{"compound": "MgOsO4", "space_group": "Cmmm, no. 65", "method": "PBEsol", "cell volume V [Å³]": 130.1, "number of formula units Z": 2}
{"compound": "Cs2Te2S", "space_group": "Cc", "method": "r²SCAN+rVV10", "cell volume V [Å³]": 806.0, "number of formula units Z": 4, "volume per atom [Å³]": 40.30}
{"compound": "MgCr3VSe8", "space_group": "R3m, no. 160", "method": "r²SCAN", "cell volume V (hexagonal axes, Z = 3) [Å³]": 851.6}
{"compound": "Mn2As", "space_group": "P4/nmm, no. 129", "method": "MS-B86bl", "cell volume V (Z = 2) [Å³]": 81.25, "volume per atom [Å³]": 13.54}
{"compound": "Co2BPSe6", "space_group": "P1", "method": "r²SCAN+rVV10", "cell volume V (10 atoms) [Å³]": 180.2}
{"compound": "Rb2NaCdF6", "space_group": "Fm-3m, no. 225", "method": "HSE06", "cell volume V (40 atoms) [Å³]": 681.4}
{"compound": "MnFe3S4", "space_group": "P-42m, no. 111", "method": "HSE06", "cell volume V [Å³]": 177.3, "number of formula units Z": 1, "volume per atom [Å³]": 22.17}
{"compound": "LiSbO3", "space_group": "R-3, no. 148", "method": "r²SCAN", "cell volume V (hexagonal axes, Z = 6) [Å³]": 309.9, "volume per atom [Å³]": 10.33}
{"compound": "GdMn2O5", "space_group": "Pbam, no. 55", "method": "r²SCAN", "cell volume V (Z = 4) [Å³]": 354.9}
{"compound": "Cd2HgS2Te", "space_group": "I-4m2", "method": "PBEsol", "cell volume V (12 atoms) [Å³]": 335.4}
{"compound": "La2SnO5", "space_group": "Pbam, no. 55", "method": "r²SCAN+rVV10", "cell volume V [Å³]": 215.6, "number of formula units Z": 2, "volume per atom [Å³]": 13.48}
{"compound": "Cs2AgAuTe2", "space_group": "Amm2, no. 38", "method": "PBEsol", "cell volume V (Z = 2) [Å³]": 428.5, "volume per atom [Å³]": 35.71}
{"compound": "HgZnS2", "space_group": "P63mc", "method": "MACE-MPA-0+D3(BJ) (machine-learned potential)", "cell volume V (8 atoms) [Å³]": 180.6}
{"compound": "Bi-II", "method": "r²SCAN", "cell volume V (4 atoms) [Å³]": 135.4}
{"compound": "V4N", "space_group": "Pm-3m, no. 221", "method": "PBE", "cell volume V (5 atoms) [Å³]": 61.04}
{"compound": "Rh2CoNi", "space_group": "C2/m, no. 12", "method": "r²SCAN", "cell volume V (Z = 2) [Å³]": 100.5, "volume per atom [Å³]": 12.56}
{"compound": "CaTh4N4", "space_group": "I4/m, no. 87", "method": "r²SCAN", "cell volume V [Å³]": 345.6, "number of atoms in the cell": 18}
{"compound": "YSc2ZrN4", "space_group": "R3m", "method": "r²SCAN", "cell volume V (hexagonal axes, 24 atoms) [Å³]": 295.2}
{"compound": "InAlSb2", "space_group": "P3m1, no. 156", "method": "RPBE", "cell volume V [Å³]": 137.6, "number of formula units Z": 1}
{"compound": "Hg5Se4Te", "space_group": "I-4m2, no. 119", "method": "LDA", "cell volume V [Å³]": 584.7, "number of atoms in the cell": 20, "volume per atom [Å³]": 29.23}
{"compound": "GeSc2Se2Te2", "space_group": "F222, no. 22", "method": "PET-OMat-S (machine-learned potential)", "cell volume V (Z = 4) [Å³]": 753.1}
{"compound": "Ge2SiC", "space_group": "R3m", "method": "r²SCAN+rVV10", "cell volume V (hexagonal axes, Z = 3) [Å³]": 235.9}
{"compound": "ScAlN2", "space_group": "C2/m, no. 12", "method": "LDA", "cell volume V [Å³]": 230.0, "number of atoms in the cell": 24}
{"compound": "Hg4CdTe5", "space_group": "P3m1, no. 156", "method": "r²SCAN+rVV10", "cell volume V [Å³]": 695.2, "number of formula units Z": 2}